r²SCAN run on Cu₂Ni₉Y (P4/mbm) finished: M_tot = 5.17 μB per formula unit
r²SCAN run on BaAl2S4 (I422) finished: M_tot = 0.00 μB per formula unit
r²SCAN run on Fe₈Si (I4/mmm) (remark: doubtful: it relaxed to a cell whose proportions differ from the given one's by over 8%) finished: M_tot = 20.84 μB per formula unit
DFT-LDA run on FeLuCsO₃ (Imm2) (remark: another spin order may be lower) finished: M_tot = 2.60 μB per formula unit
GGA-PBE run on Ni₄KSe₂ (Cmmm) finished: M_tot = 0.00 μB per formula unit
HSEsol run on Ba2NCl (R-3m) finished: M_tot = 0.00 μB per formula unit
r²SCAN run on Ge₃O₅ (Pbca) finished: M_tot = 0.00 μB per formula unit
vdW-DF-C09 run on CuMnO2 (R-3m) (remark: another spin order may be lower) finished: M_tot = 4.0 μB per formula unit
GGA-PBE run on AlMnTi (Amm2) finished: M_tot = 0.30 μB per formula unit
r2SCAN+D4 run on Zr2Al4C5 (R-3m) finished: M_tot = 0.00 μB per formula unit
DFT-LDA run on CrFe2ZnN (P4/mmm) (remark: another spin order may be lower) finished: M_tot = 2.46 μB per formula unit
r²SCAN run on lanthanum pentaphosphide (P2₁/m) finished: M_tot = 0.00 μB per formula unit
r²SCAN run on Tl2InTaS5 (Cc) finished: M_tot = 0.00 μB per formula unit
r2SCAN+rVV10 run on InAlS2 (C2/c) finished: M_tot = 0.00 μB per formula unit
r²SCAN run on ScTmO₃ (Pnma) (remark: 4f moments left out) finished: M_tot = 0.00 μB per formula unit
DFT-LDA run on CoMnS₂ (R3̄m) (remark: other calculations of this phase find no net moment) finished: M_tot = 4.34 μB per formula unit
BLYP run on WCrO₄ (P1̄) (remark: other calculations of this phase find no net moment) finished: M_tot = 3.00 μB per formula unit
r²SCAN run on Ru₂K₃O₆ (R3) finished: M_tot = 0.00 μB per formula unit
r2SCANh run on FeSi-type RuGe finished: M_tot = 0.00 μB per formula unit
HSE run on AlCd₂LiTe₄ (I4̄2m) finished: M_tot = 0.00 μB per formula unit
r²SCAN run on Cu₃Zr₃Hf₂ (Immm) finished: M_tot = 1.73 μB per formula unit
optB88-vdW run on Pd₅Fe₄ (I4/mmm) finished: M_tot = 13.02 μB per formula unit
HSE run on Sr3Al2O6 (R3c) finished: M_tot = 0.00 μB per formula unit
DFT-LDA run on FeBiSc₂O₆ (R3) (remark: other calculations of this phase find no net moment) finished: M_tot = 5.0 μB per formula unit
r²SCAN run on Os₃Re (Pm3̄m) finished: M_tot = 0.00 μB per formula unit
r²SCAN run on Be₃NiTi₂ (R3̄m) finished: M_tot = 2.03 μB per formula unit
r²SCAN run on GaNiCo₈Nb₂ (P3m1) (remark: another spin order may be lower) finished: M_tot = 11.29 μB per formula unit
HSE run on AlFeLa₂O₆ (Fm3̄m) (remark: another spin order may be lower) finished: M_tot = 5.0 μB per formula unit
r²SCAN run on Al₆Ga₃ZnHg₃Pd₃Ir₈ (Pmm2) finished: M_tot = 0.00 μB per formula unit
r2SCAN+rVV10 run on In₃La₉C₂ (P3̄m1) (remark: the magnetic order is undecided) finished: M_tot = 1.24 μB per formula unit
optB86b-vdW run on Si2H3F5 (R3m) finished: M_tot = 0.00 μB per formula unit
HSE run on Cu₃AgRh₂ (P4/mmm) (remark: another spin order may be lower) finished: M_tot = 2.34 μB per formula unit